Formula; Symmetry; Case; Functional; Remark; Result; measured
monoclinic cesium manganese chloride CsMnCl4; C2/m, monoclinic; -; HSE06; -; theoretical smallest direct gap 2.17 eV; -
trigonal lithium titanium nitride Li2TiN2; P-3m1, trigonal; -; ensemble Monte Carlo (on r2SCAN's valleys corrected by HSE06); with imaginary phonons left out; "relative decrease in electron velocity between the peak-velocity field and twice that field 13 %; peak drift velocity v_p of electrons 1.31 10⁷ cm/s; electric field to reach 90% of the maximum electron drift velocity 590 kV/cm; electron drift mobility in the field direction from Monte Carlo simulation 77 cm²/(V s); average electron energy at 100 kV/cm 0.048 eV; mean electron velocity over the first 50 nm of travel (E = 100 kV/cm) 0.52 10⁷ cm/s"; -
orthorhombic Ga2GeSe4; Cccm, orthorhombic; -; r²SCAN; -; "E above hull 128 meV atom⁻¹; cohesive energy 3.25 eV/atom; ρ 5.18 g/cm3"; -
monoclinic Au2InSn2 intermetallic; P21/m, monoclinic; -; r²SCAN; -; C46 -1.9 GPa; -
tetragonal niobium arsenide (NbAs); I41md, tetragonal; +3.38% [001]/[110] shear strain; PET-OMat-S+D3(BJ) (machine-learned potential); -; "ΔE vs. the undeformed cell 6.339 meV atom⁻¹; shear stress 3.409 GPa"; -
a-In2O3-Ga2O3-ZrO2 (36.1 mol% ZrO2 and 23 mol% Ga2O3, balance In2O3); -; -; r2SCAN with HSE06's shift; a learned potential made the glass; real part of the refractive index at 633 nm 2.069; -
hexagonal La3AgSiS7; P63, hexagonal; substitutional Al on the Si site (Al_Si), growth conditions most conducive to defect formation; r2SCAN with HSE06 band edges; -; defect formation energy E^f for a mid-gap Fermi level -0.22 eV; -
zinc(II) selenide (ZnSe); -; -; HSEsol; -; "ω_max(Γ) with LO-TO splitting 256 cm-1; zone-center LO phonon frequency 256 cm-1"; zone-centre LO phonon 32 meV
Ti4Ga3; P6/mmm; -; r²SCAN; -; ρ × λ (worst axis) 25.1 ×10⁻¹⁶ Ω m²; -
rhombohedral manganese dioxide (MnO2); R-3m, rhombohedral; -; r2SCAN+U+rVV10; -; theoretical energy band gap 2.12 eV; MnO2 (pyrolusite, P42/mnm): band gap 0.25 eV
trigonal CoNiCuSn2 intermetallic; P3m1, trigonal; (11-20) in-plane biaxial strain of -2%; CHGNet 0.3.0 (machine-learned potential); -; softest optical mode frequency at q = 0 (negative if unstable) 58.54 cm-1; -
tetragonal YSc3Pd4 intermetallic; P4/mmm, tetragonal; -; r²SCAN; -; "C11 164 GPa; C12 88.2 GPa; C13 88.4 GPa; C33 166 GPa; C44 34.4 GPa; C66 36.7 GPa"; -
Ni21Zn2B20; I4/mmm; -; r²SCAN; -; "CIE 1976 lightness 73; a* (CIELAB colour) -4; CIELAB b* 4; C* value in CIELAB color space 6"; -
SrYSi4N7; P63mc; holes; HSE06 with spin–orbit coupling; -; "S at carrier concentration 1e+18 cm⁻³ and T = 900 K 775 μV/K; S at carrier concentration 1e+19 cm⁻³ and T = 900 K 577 μV/K; S at carrier concentration 1e+20 cm⁻³ and T = 900 K 378 μV/K; S at carrier concentration 1e+21 cm⁻³ and T = 900 K 180 μV/K"; -
LaPd3(110)/rhombohedral BaTiO3(11-20); -; -; r2SCAN+rVV10; -; "shortest film–substrate distance 2.52 Å; potential step due to the interface dipole -0.0591 eV"; -
monoclinic cesium sodium chromium oxide Cs2NaCrO4; P21, monoclinic; -; HSE06; -; largest absolute integrated magnetization in any Cr atomic sphere 0.78 μB; -
rhombohedral cesium hexafluoroantimonate (CsSbF6); R-3m, rhombohedral; -; r²SCAN; -; "E above hull 0.0 meV atom⁻¹; cohesive energy 3.86 eV/atom; ρ 4.05 g/cm3; DFT+SOC formation energy -2.792 eV/atom"; -
trigonal calcium indium aluminum germanide CaInAlGe2; P3m1, trigonal; -; PBEsol; -; bulk modulus 55 GPa; -
tetragonal francium copper fluoride FrCuF4; P4/mbm, tetragonal; -; r²SCAN; -; volume per atom 17.4 Å3/atom; -
crystalline W3MoN4 gate electrode on amorphous ZrO2, with 4.5 O/nm² at the interface; -; -; r2SCAN with HSE06 band edges; "a learned potential made the glass; doubtful"; barrier height Φ_Bp 3.235 eV; -
Hg2Zn3S4Se; R3m; -; PBEsol; -; "elastic modulus C44 20.43 GPa; VRH Poisson's ratio 0.342; polycrystalline longitudinal sound velocity 3.992 km s⁻¹; aggregate shear-wave velocity V_S 1.954 km s⁻¹; Debye temperature from elastic wave velocities 232.8 K"; -
Ba3WO6; P-1; -; HSE06; -; "ion-clamped dielectric constant 3.85; refr. index 1.96; optical anisotropy Δn 0.060; reflectivity below the band gap 0.105; electronic polarizability α_e 20.2 Å³ per formula unit"; -
monoclinic La2ScGa2 intermetallic; C2/m, monoclinic; -; r²SCAN; -; "modulus of rigidity (G) 25.7 GPa; Young's modulus 65.8 GPa; Poisson ratio 0.28; ρ 5.60 g/cm3; modulus of hydrostatic compression 48.1 GPa; universal anisotropy factor A_U 1.6"; -
monoclinic niobium vanadium telluride NbV3Te8; Cm, monoclinic; -; r2SCAN+rVV10; -; "modulus of rigidity (G) 15.8 GPa; Young's modulus 40.4 GPa; Poisson ratio 0.28; ρ 6.49 g/cm3; modulus of hydrostatic compression 27.5 GPa; universal anisotropy factor A_U 1.3"; -